First-principles data

Within HSE06 hybrid DFT, a Ti-on-Ga substitution next to an O monovacancy (Ti_Ga–V_O) in beta-gallium oxide is found to have a binding energy (positive if they attract) (Fermi level at the host's own trapped hole's level) of -0.73 eV, a binding energy (positive if they attract) (Fermi level at mid-gap) of -0.73 eV, a binding energy (positive if they attract) (Fermi level at the conduction band's bottom) of -0.18 eV and a binding energy (positive if they attract) (between neutral defects) of -0.18 eV. The (110) surface of tetragonal Pb₄Se₃Te (P4/mmm) (film 15.5 angstroms in thickness) was studied in vdW-DF3-opt2, where its surface electron affinity equals 4.19 eV. Within HSE06 hybrid DFT, monoclinic Li₃H₃As₂ (Pm) is found to have a calculated smallest direct gap of 2.558 eV. A random alloy of YMo0.5Mn0.5B4 (Pbam) was studied in r2SCAN meta-GGA, where its formation energy equals -0.65 eV per atom. monoclinic La₆As₂P₃S (C2/m) was studied in r2SCAN+rVV10, where its mean Bader basin volume (La) equals 22.6 Å³, its mean Bader basin volume (As) equals 34.8 Å³, its mean Bader basin volume (P) equals 32.8 Å³ and its mean Bader basin volume (S) equals 30.6 Å³. trigonal In₂Al₄N₃As₃ (P3m1) was studied in WC (remark: doubtful: it includes the strain energy of another functional's geometry), where its formation energy equals -0.39 eV per atom. Electrons as charge carriers in monoclinic Ag₂HgSnSe₃S (Cm) was studied in r2SCAN+SOC (remark: The undoped crystal's own electrons and holes change the coefficient by 10 μV/K or more up to 10¹⁸ per cm³ at 600 K and up to 10¹⁹ at 900 K, and the second set's often at heavier doping and lower temperature too. Those values hang on the gap, and on giving electrons and holes the same relaxation time. r2SCAN usually makes a gap too narrow. HSE06 gives these bands a gap of 0.57 eV), where its Seebeck coefficient at 900 K (doping 1e+18 per cm³) equals -73 μV/K, its Seebeck coefficient at 900 K (doping 1e+19 per cm³) equals -99 μV/K and its Seebeck coefficient at 900 K (doping 1e+20 per cm³) equals -81 μV/K. Within r2SCAN+rVV10 with HSE06 band edges, the Mo(111)/single-layer InSe contact (remark: the sheet didn't stay whole; this method failed a lab check: a barrier's change between two contacts, against spectra) is found to have an electron barrier of 1.01 eV and a hole barrier of 1.41 eV. Within r2SCAN meta-GGA, orthorhombic Y₃Ni₄ (Immm) is found to have a states at the Fermi level of 0.74 per eV per atom. Rb₂P₃(111) [Fmmm] contacted by Au(111) [Fm-3m] was studied in r2SCAN+rVV10 with HSE06 band edges (remark: this method failed a lab check: a barrier's change between two metals on one substrate), where its electron barrier equals 1.16 eV and its hole barrier equals 0.201 eV. Within r2SCAN meta-GGA, orthorhombic Ca₄Cu₃In (Pmm2) (remark: metallic, and in good metals electrons carry most of the heat) is found to have a bulk over shear modulus of 2.25, a longitudinal sound speed of 3.96 km/s, a transverse sound speed of 2.09 km/s, a mean sound speed of 2.34 km/s, a Debye temperature of 236 K and a minimum lattice thermal conductivity of 0.52 W/(m K). Fm-3m PbS(100) on P63/mmc WSe2(0001) was studied in r2SCAN+rVV10, where its work of separation equals 0.414 J/m², its shortest distance across equals 3.57 Å and its interface dipole equals -0.0722 eV. Mo in place of Pt at the interface of PtSi(001) on Si(001) (0.84×10¹⁴ per cm²) was studied in r2SCAN meta-GGA (remark: the Fermi level reaches a band edge; an idealized interface; this method failed its lab check), where its shift of the electron barrier (doped less clean) equals -0.08 eV. triclinic IrO(AsO₄) (P1) was studied in r2SCAN+rVV10, where its volume equals 13.2 Å³ per atom. monoclinic Fe₁₀Si (C2/m) was studied in r2SCAN meta-GGA, where its bulk modulus equals 183 GPa. tetragonal MgNi₄Ga₈ (I4/mmm) was studied in r2SCAN meta-GGA, where its plasma frequency equals 4.67 eV, its rms Fermi velocity equals 5.38 ×10⁵ m/s, its resistivity times mean free path equals 13.5 ×10⁻¹⁶ Ω m², its lowest plasma frequency equals 3.96 eV, its highest plasma frequency equals 4.98 eV and its resistivity times mean free path along best axis equals 12.1 ×10⁻¹⁶ Ω m².